Calculations on PrMgPt (P6̄2m) with DFT (r2SCAN) yield a pressure shift rate of the highest-frequency vibrational mode of 5.0 cm-1/GPa, a Grüneisen parameter of the highest-frequency mode of 1.46, a minimum mode Grüneisen parameter for frequencies at or above 50 cm-1 of 1.31 and a K_0 of 81 GPa.
Calculations on Pt₈In₂As (P4/mmm) with DFT (r2SCAN) yield a pressure shift rate of the highest-frequency vibrational mode of 3.0 cm-1/GPa, a Grüneisen parameter of the highest-frequency mode of 2.80, a minimum mode Grüneisen parameter for frequencies at or above 50 cm-1 of 2.4 and a K_0 of 213 GPa.
Calculations on La₄N₂Se₂S (C2/m) with DFT (r2SCAN) yield a pressure shift rate of the highest-frequency vibrational mode of 3.0 cm-1/GPa, a Grüneisen parameter of the highest-frequency mode of 0.30, a minimum mode Grüneisen parameter for frequencies at or above 50 cm-1 of 0.06 and a K_0 of 57 GPa.
With DFT (r2SCAN), we obtain for CrBe12 (I4/mmm) a pressure shift rate of the highest-frequency vibrational mode of 8.5 cm-1/GPa, a Grüneisen parameter of the highest-frequency mode of 1.14, a minimum mode Grüneisen parameter for frequencies at or above 50 cm-1 of 0.83 and a K_0 of 120 GPa.